According to r²SCAN, Mg2Hg3SSe4 (space group R3m) has a cell volume (hexagonal axes, 30 atoms) of 826.8 Å³.